Task: estimate the the Bethe-Salpeter equation for an X-ray absorption spectrum (on r²SCAN's bands) result for TeI₃Cl (Pmn2₁).
Answer: Cl K-edge XANES first-peak cross section (BSE) 0.28 Mb